Calculated properties

orthorhombic Ta3W (Immm, No. 71) by LDA -> unit cell volume (8 atoms) 134.2 Å³
tetragonal BiPaO4 (I4_1/amd, No. 141) by r²SCAN -> unit cell volume (Z = 4) 327.8 Å³, volume per atom 13.66 Å³
hexagonal Fe6SiGe2 (P-62m, No. 189) by SCAN -> unit cell volume 108.1 Å³, number of atoms in the cell 9
In2GaTe2Se (Immm) by r²SCAN -> unit cell volume (12 atoms) 325.1 Å³